Simulation summary

DFT-r2SCAN predicts that AlGaN2 (R-3m) has a calculated energy band gap of 2.93 eV.

vdW-DF-cx predicts that Ba2MgI6 (P-3) has a calculated energy band gap of 3.09 eV.